DFT results

- TiCuSb in I4/mmm, tetragonal: PBEsol volume of the conventional unit cell 201.6 Å³, number of atoms in the cell 12